At the r²SCAN level, Rh₈Mg₃La (R3m) shows a La 5d PDOS at EF (states/eV/La atom) of 0.19, a La 4f PDOS at EF (states/eV/La atom) of 0.035 and a Rh 4d PDOS at EF (states/eV/Rh atom) of 1.10.
At the r²SCAN level, Ca2InSn (P4/mmm) shows a Ca 3d PDOS at EF (states/eV/Ca atom) of 0.28, an In 5s PDOS at EF (states/eV/In atom) of 0.075, an In 5p PDOS at EF (states/eV/In atom) of 0.55, a Sn 5s PDOS at EF (states/eV/Sn atom) of 0.055 and a Sn 5p PDOS at EF (states/eV/Sn atom) of 0.47.
According to r²SCAN, Sn₂Fe₃Ge (P6/mmm) has a Fe 3d PDOS at EF (states/eV/Fe atom) of 0.48, a Sn 5s PDOS at EF (states/eV/Sn atom) of 0.075, a Sn 5p PDOS at EF (states/eV/Sn atom) of 0.20, a Ge 4s PDOS at EF (states/eV/Ge atom) of 0.022 and a Ge 4p PDOS at EF (states/eV/Ge atom) of 0.52.
At the r2SCAN+U level, Np2O4F (C2/m) shows a Np 6d PDOS at EF (states/eV/Np atom) of 0.012, a Np 5f PDOS at EF (states/eV/Np atom) of 0.36, an O 2p PDOS at EF (states/eV/O atom) of 0.060 and a F 2p PDOS at EF (states/eV/F atom) of 0.006.